When tetragonal BeCd₃S₄ in I-42m is calculated with Boltzmann equation in the hybrid HSE06, the share of the lattice thermal conductivity that is tunnelling between modes at 300 K by the Boltzmann equation in HSE06 is 1.23 %, the ratio of the lattice thermal conductivity in HSE06 at 300 K in the best direction to that in the worst is 1.1, the lattice thermal conductivity in HSE06 at 300 K in the worst direction is 6.99 W/(m K), the mean width of the phonons, as a share of their frequency, in HSE06 at 300 K is 1.2 % and the mean lattice thermal conductivity at 300 K by the Boltzmann equation in HSE06 is 7.44 W/(m K).